Sc₃HfSi₈ [Pmm2, #25], (013) surface plane by DFT-r2SCAN → surface energy σ 1.39 J/m^2
Sc₂TiN₃ [I4/mmm, #139] by vdW-DF-C09 → theoretical band gap Eg 0.00 eV
K₂Na₃B₃ [P6/mmm, #191] by DFT-r2SCAN → magnetization M 0.00 μ_B/atom
wurtzite ZnO, Cu diffusing interstitially, singly positive by RPA+ on HSE06's orbitals (remark: this method missed its lab check) → (0 0 1) in-plane migration barrier 0.33 eV
glassy Zr–O (33.3 at.% Zr and 66.7 at.% O), Pb substitutional on Zr (Pb_Zr) by DFT-HSE06 (remark: this method failed its lab check; a learned potential made the glass; the carrier often lies away from the defect) → standard deviation of the (+1/0) charge transition level above the VBM across sites 0.20 eV
MnFePt₄Ga₂ [P4/mmm, #123] by DFT (LDA) → magnetization M 0.90 μ_B/atom
V₂Se₃ [Cm, #8], (010) surface plane, 10.3 Å thick film by DFT-r2SCAN (remark: doubtful) → surface ionization potential (IP) 5.17 eV
InGa₂AlO₆ [C2/c, #15], (110) surface plane, terminated by O over In, from the bulk band edges by DFT-r2SCAN → surface electron affinity 4.37 eV
V4AuC2As [P-6m2] by DFT-r2SCAN → ε1 at 633 nm 0.22, imaginary permittivity ε″ at 633 nm 24
Mg3HgFe4P16O48 [P2] by r2SCAN+U → formation energy from the elements -2.40 eV/atom
NaTl₂USe₄ [P2/m, #10] by r2SCAN+rVV10 → main component Vzz of the EFG tensor at Na -0.26 ×10²¹ V/m², ηQ(Na) 0.69, size of the Na NMR quadrupolar coupling CQ 0.658 MHz, frequency of the uppermost Na NQR line 0.354 MHz
La3Ni2Pt2Ge4 [Immm], neutral Ge vacancy, site 4i at 0 0 0.45, Ge-rich by DFT-r2SCAN → formation enthalpy 2.03 eV